Simulation summary

| Formula | Space group | Method | ρλ along the worst axis [×10⁻¹⁶ Ω m²] |
|---|---|---|---|
| Rh2Ir7Pt | P-1 | DFT (r2SCAN) | 5.75 |
| Sr2IrSn6 | Amm2 | DFT (r2SCAN) | 99.5 |
| Hf3PdZn2 | P4mm | DFT (r2SCAN) | 59.0 |
| Ta5Ru6Sb | Immm | DFT (r2SCAN) | 30.1 |